DFT results

Task: estimate the isotropic Eliashberg theory in r2SCAN result for orthorhombic SrZnGe2 (Cmcm, no. 63).
Answer: superconducting temperature by isotropic Eliashberg theory in r2SCAN, with any correction for spin-orbit coupling 1.8 K